{"compound": "tetragonal O9 Sr1 V4", "space_group": "P4/n", "system": "600 K", "method": "r²SCAN+U", "lattice thermal conductivity (a) [W/(m K)]": 4.5, "lattice thermal conductivity (b) [W/(m K)]": 4.5, "lattice thermal conductivity (c) [W/(m K)]": 1.9}
{"compound": "tetragonal Al2S3 (dialuminum trisulfide)", "space_group": "I41/amd", "system": "Vac_Al, Wyckoff 8e, x = 0, y = 0.25, z = 0.2", "method": "DFT-HSE06", "transition level above valence band (+3/+1) [eV]": 0.20, "transition level below conduction band (+3/+1) [eV]": 2.38, "transition level above valence band (+1/-3) [eV]": 0.87, "transition level below conduction band (+1/-3) [eV]": 1.72}